DFT-r2SCAN gives U2PdGa3 (P6/mmm) a density of 10.57 g/cc, an E$_{hull}$ (compound itself excluded from the hull) of 17 meV atom⁻¹, an atomization energy per atom of 4.39 eV per atom and a DOS at E$_F$ of 0.83 per eV per atom.

DFT-r2SCAN predicts that double perovskite La$_2$ZnRhO$_6$ has a density of 7.22 g/cc, an E$_{hull}$ (compound itself excluded from the hull) of -9 meV atom⁻¹ and an atomization energy per atom of 5.67 eV per atom.

r²SCAN+rVV10 gives amorphous Si71Al29 oxynitride with 71% N (remark: a learned potential made the glass) a density of 2.98 g/cc.

r²SCAN+rVV10 predicts that MgHg$_2$Te$_3$ (#9) has a density of 6.53 g/cc, an E$_{hull}$ (compound itself excluded from the hull) of 13 meV atom⁻¹ and an atomization energy per atom of 2.24 eV per atom.

r²SCAN+rVV10 gives melt-quenched amorphous Sb$_{14}$Ge$_{12}$Ga$_8$Te$_{66}$ (remark: a learned potential made the glass) a density of 5.61 g/cc.

DFT-PBEsol predicts that LaSc$_4$ (#139) has a density of 4.123 g/cc, a mean nearest-neighbour distance of 3.233 Å, a unit-cell parameter a of 3.307 Å, a c lattice constant of 23.47 Å and a La-site bond length averaged over the 12 nearest neighbours of 3.413 Å.

DFT-r2SCAN gives BiVO$_4$ (#40) a density of 7.07 g/cc, an E$_{hull}$ (compound itself excluded from the hull) of 69 meV atom⁻¹ and an atomization energy per atom of 5.10 eV per atom. As measured, BiVO4 (pucherite, Pbcn) has a density of 6.57 g/cm³ (calculated from X-ray cell).

DFT-r2SCAN predicts that BaYPt2 (Amm2) has a density of 9.639 g/cc, a mean nearest-neighbour distance of 2.932 Å, a unit-cell parameter a of 4.387 Å, a b-axis length of 3.974 Å, a c lattice constant of 12.18 Å and a Ba-site bond length averaged over the 7 nearest neighbours of 3.269 Å.

r²SCAN+rVV10 predicts that SbAsPCl$_{13}$ (#36) has a density of 2.55 g/cc, an E$_{hull}$ (compound itself excluded from the hull) of 3 meV atom⁻¹ and an atomization energy per atom of 2.58 eV per atom.

a learned potential gives melt-quenched amorphous 45.2Al$_2$O$_3$–41.3SiO$_2$–13.5Y$_2$O$_3$ (mol%) a density of 3.162 g/cc, an atomic number density ρ$_0$ of 78.399 atoms/nm³ and an average coordination number of the cations of 4.628.

DFT-r2SCAN predicts that Sc$_8$As$_4$S$_3$ (#166) has a density of 4.16 g/cc, an E$_{hull}$ (compound itself excluded from the hull) of 38 meV atom⁻¹, an atomization energy per atom of 5.19 eV per atom and a DOS at E$_F$ of 0.45 per eV per atom.

r²SCAN+rVV10 predicts that an amorphous solid of 38.3% CaO, 18.5% Al2O3, 36.8% SiO2, 6.5% MgO by moles (remark: a learned potential made the glass) has a density of 2.84 g/cc.

r²SCAN+rVV10 gives As2Te2S (R-3m) a density of 5.66 g/cc, an E$_{hull}$ (compound itself excluded from the hull) of 31 meV atom⁻¹ and an atomization energy per atom of 2.88 eV per atom.

DFT-r2SCAN gives CaCuSb (P63/mmc) a density of 5.34 g/cc, an E$_{hull}$ (compound itself excluded from the hull) of -59 meV atom⁻¹, an atomization energy per atom of 3.63 eV per atom and a DOS at E$_F$ of 0.02 per eV per atom.

r²SCAN+rVV10 predicts that melt-quenched amorphous 49.3La$_2$O$_3$–32.8HfO$_2$–17.9TiO$_2$ (mol%) (remark: a learned potential made the glass) has a density of 6.664 g/cc, a Young's modulus of 92.129 GPa, an average coordination number of the cations of 6.505, a bond length (mean) of 2.349 Å and an energy of formation of -3.708 eV per atom.

DFT-r2SCAN gives ordered PbSnMg$_{0.5}$Cd$_{0.5}$Te$_3$ (#5) a density of 6.798 g/cc, a mean nearest-neighbour distance of 3.066 Å, a unit-cell parameter a of 7.789 Å, a b-axis length of 13.34 Å, a c lattice constant of 7.788 Å and a cell angle beta (conventional cell) of 110.2 deg.